Calculated properties

According to r²SCAN+rVV10 and r²SCAN, AgBi<sub>5</sub>S<sub>8</sub> (space group F-43m) (remark: signs depend on the cell's orientation) has a piezoelectric tensor component e<sub>14</sub> of 0.09 C/m².
At the r²SCAN level, the (101) surface of Li3Sr3Ni4N4 (space group Immm) (ending in half a plane of Sr over Li) shows a surface energy per unit area of 0.86 J m⁻².
At the HSE06 level, AsNSr<sub>2</sub>Zn (space group P4/mmm) shows a computed band gap of 0.00 eV.
At the r²SCAN+rVV10 level, AcS<sub>4</sub>TiTl (space group P2<sub>1</sub>/m) shows an electric field gradient V<sub>zz</sub> at Tl of 3.11 ×10²¹ V/m², a quadrupole asymmetry parameter for thallium of 0.36, an electric field gradient V<sub>zz</sub> at Ac of 17.9 ×10²¹ V/m², a quadrupole asymmetry parameter for actinium of 0.51, an electric field gradient V<sub>zz</sub> at Ti of -3.50 ×10²¹ V/m² and a quadrupole asymmetry parameter for titanium of 0.04.